| formula | symmetry | system | functional | result |
|---|---|---|---|---|
| YWGe3 | P63/mmc | W 4f7/2 core level | DFT-HSE06 | binding energy with respect to EF 31.24 eV |
| intermetallic LuAu3Al7 | R-3c | Au 4f7/2 core level | DFT-HSE06 | binding energy with respect to EF 84.72 eV |
| TaW | Fd-3m | Ta 4f core level, reference: tantalum, in space group 229 | DFT-r2SCAN | binding energy with respect to EF 21.65 eV; core-level shift 0.05 eV; initial-state core-level shift -0.10 eV; core-level shift due to final-state effects 0.14 eV |
| tantalum boride (Ta2B) | I4/mcm | B 1s core level | DFT-HSE06 | binding energy with respect to EF 187.39 eV |